With the study of doping limits (r²SCAN, against HSE06's band edges), we obtain for ZnGeAs2 [Pmc21] a p-type doping limit above the VBM of -0.54 eV and an n-type pinning energy below the CBM of -0.27 eV.
Calculations on Cs2Ba2Zn3P4 [P-3m1] with the study of doping limits (r²SCAN, against HSE06's band edges) yield a p-type doping limit above the VBM of 0.89 eV and an n-type pinning energy below the CBM of -0.35 eV.